orthorhombic Rh3LaO6 (space group Cmcm, no. 63) by r2SCAN -> cell volume (40 atoms) 535.6 Å³, volume per atom 13.39 Å³
orthorhombic NbBiO4 by HSE06 -> cell volume (Z = 4) 335.5 Å³, volume per atom 13.98 Å³
tetragonal Ge4AsP3 (space group I4mm, no. 107) by HSE06 -> cell volume 292.8 Å³, number of formula units Z 2
hexagonal Rh3FeY2 (space group P63/mmc, no. 194) by r2SCAN -> cell volume (12 atoms) 210.2 Å³